DFT results

SG4 predicts that the neutral indium vacancy (V_In) (next to 1 S and 3 Te) in In₂Ga₂STe₅ [Cm, monoclinic] (30-atom cell) has a calculated widest DOS gap near the Fermi level EF of 0.267 eV and a calculated highest occupied to lowest unoccupied eigenvalue gap of 0.000 eV.
GAM predicts that HfGeSiN4 [I212121] (remark: doubtful: it relaxed to a cell whose proportions differ from the given one's by over 8%) has a calculated widest DOS gap near the Fermi level EF of 2.688 eV and a calculated highest occupied to lowest unoccupied eigenvalue gap of 2.688 eV.